| Crystal | Symmetry | Case | Functional | Remark | Maximum zone-center phonon frequency (no LO-TO splitting) [1/cm] |
|---|---|---|---|---|---|
| In3BiTe4 | I4/mmm | - | PET-MAD-S 1.6 (machine-learned potential) | without LO-TO splitting | 99 |
| HfZr3Ag8 | Immm | on the lattice of HfZr3Pd8 | DFT-r2SCAN | without LO-TO splitting | 236 |
| ordered CuAl0.5Ga0.5Te2 | I-4 | - | PET-OMat-S (machine-learned potential) | without LO-TO splitting | 292 |
| ordered Cd0.25Zn0.75O | R3m | - | SevenNet-l3i5 (machine-learned potential) | without LO-TO splitting | 547 |